Within DFT-r2SCAN, Fe2CoIr9 (space group P4/mmm) is found to have an elastic shear modulus of 175 GPa, a Young's modulus of 442 GPa, a Poisson ratio (ν) of 0.26, a ρ_calc of 19.2 g/cm³, a bulk modulus of elasticity of 310 GPa and an A^U of 0.38.
Within DFT-r2SCAN, Gd2CoGe2 (space group C2/m) (remark: metallic, and in good metals electrons carry most of the heat) is found to have a bulk-to-shear modulus ratio of 1.41, a speed of longitudinal sound waves of 4.40 km/s, a transverse wave speed c_T of 2.66 km/s, a mean sound velocity v_m of 2.94 km/s, a θ_Debye of 320 K and a minimum lattice thermal conductivity κ_min of 0.72 W m-1 K-1.
Within DFT-r2SCAN, Ba2LaAu6 (space group P6/mmm) is found to have a DOS(E_F) of 0.59 per eV per atom.
PdSb on Ga2AsP(001) was studied in DFT-r2SCAN, where its interfacial energy σ equals 0.77 J/m2.